Simulation summary

| crystal | space group | case | functional | result |
|---|---|---|---|---|
| Rb$_2$Mo$_2$O$_7$ | P$\bar{1}$, No. 2 | - | r²SCAN | electron mass (at 4° from b) 4.1 m_e; electron mass (at 14° from [10−1]) 13 m_e; electron mass (at 11° from [101]) 40 m_e |
| NiAu$_2$ | I4/mmm, No. 139 | - | EAM (force field) | shear modulus (Hill average) 36.34 GPa; Young's modulus (Hill average) 101.1 GPa; elastic constant C11 211.3 GPa; elastic constant C12 116.2 GPa; elastic constant C13 143.2 GPa; elastic constant C33 163.3 GPa |
| Cu6Al | R-3m | (10-11) surface, 11.2 Å film | PBEsol | surface energy 1.49 J/m² |
| NaAgMnTe$_2$ | P3m1, No. 156 | - | r2SCAN+rVV10 | formation energy -0.60 eV per atom |
| BiGaTe | Cm, No. 8 | bismuth-site vacancy, site 2a at 0 0 0 | HSE06 | transition level above valence band (+1/0) 0.18 eV; transition level below conduction band (+1/0) 1.32 eV; transition level above valence band (0/-1) 0.95 eV; transition level below conduction band (0/-1) 0.54 eV |
| La$_3$IrGa$_3$ | C2/m, No. 12 | 193Ir Mössbauer resonance | r²SCAN | isomer shift against Ir metal (Ir) 1.06 mm/s |
| Sc$_3$Au$_2$Ga$_3$ | Cmcm, No. 63 | - | r²SCAN | states at the Fermi level 0.47 per eV per atom |
| Dy$_4$O$_4$(BO$_3$)Cl | P2$_1$/c, No. 14 | - | r²SCAN | electrons per atom (filled shells, Cl 3p) 5.5; band centre from the valence band top (filled shells, Cl 3p) -2.06 eV |
| Ag7MnGaSn3Te4Se8 | P1 | - | HSE06 | computed least direct gap 1.04 eV |
| K$_2$NaBiO$_4$ | I$\bar{4}$, No. 82 | - | r²SCAN | r2SCAN gap without the coupling 2.18 eV |
| C$_{15}$H$_{10}$F$_5$NO | Cc, No. 9 | - | r2SCAN+rVV10 shifted to the HSE06 gap | refractive index at 589 nm (along c) 1.61; refractive index at 589 nm (along b) 1.77; refractive index at 589 nm (perpendicular to the bc plane) 1.86 |
| DyFeB$_4$ | Pbam, No. 55 | - | r²SCAN | nearest neighbours (B–B) 1.70 Å; nearest neighbours (Fe–B) 2.24 Å; nearest neighbours (Dy–B) 2.58 Å |
| CaIn$_2$SnTe$_4$ | P2/m, No. 10 | at 300 K | r2SCAN+rVV10 | median free path (heat carriers) 6.2 nm; median speed (heat carriers) 1.4 km/s; median lifetime (heat carriers) 3.9 ps |
| Y$_6$SnSe$_5$ | C2/m, No. 12 | - | r2SCAN+rVV10 | plasma frequency 4.27 eV; rms Fermi velocity 6.60 ×10⁵ m/s; resistivity times mean free path 18.7 ×10⁻¹⁶ Ω m²; lowest plasma frequency 4.15 eV; highest plasma frequency 4.48 eV; resistivity times mean free path along best axis 17.3 ×10⁻¹⁶ Ω m² |
| Sc$_3$Nb$_2$WC$_6$ | C2/m, No. 12 | - | r²SCAN | states at the Fermi level per eV per atom of its element (Sc 3d) 0.14; states at the Fermi level per eV per atom of its element (Nb 4d) 0.28; states at the Fermi level per eV per atom of its element (W 5d) 0.37; states at the Fermi level per eV per atom of its element (C 2p) 0.16 |
| Mg2CdZn2Te5 | I-4m2 | - | HSE06 | formation energy -0.76 eV per atom |